- PuLi2Cs2O6 (space group R-3m): r²SCAN shifted to the HSE06 gap + SOC computed onset above band gap 0.09 eV, onset of direct absorption at 10 per μm 3.97 eV, direct absorption at 589 nm 0.00 per μm, efficiency of an ideal solar cell 0.5 μm thick by direct absorption 14.3 %
- Tl4Y3BiS8 (space group R-3m): r²SCAN+rVV10 shifted to the HSE06 gap computed onset above band gap 0.74 eV, onset of direct absorption at 10 per μm 2.90 eV, direct absorption at 589 nm 0.00 per μm, efficiency of an ideal solar cell 0.5 μm thick by direct absorption 10.2 %
- Mn2F7 (space group C2/c): r²SCAN+U+rVV10 shifted to the HSE06 gap computed onset above band gap 0.00 eV, onset of direct absorption at 10 per μm 0.57 eV, efficiency of an ideal solar cell 0.5 μm thick by direct absorption 14.0 %
- Tl3Er2TmTe6 (space group C2/m): r²SCAN+rVV10 shifted to the HSE06 gap (remark: 4f levels left out) computed onset above band gap 1.47 eV, onset of direct absorption at 10 per μm 2.92 eV, direct absorption at 589 nm 0.034 per μm, efficiency of an ideal solar cell 0.5 μm thick by direct absorption 4.5 %